Task: estimate the PBE result for the scandium magnesium nickel boride Sc3MgNi2B4 in Pmmm, #47.
Answer: cell volume 121.7 Å³ and number of formula units Z 1

Task: estimate the HSE06 result for ordered Mg0.75Zn0.25S in P-43m, #215.
Answer: unit-cell volume (8 atoms) 176.0 Å³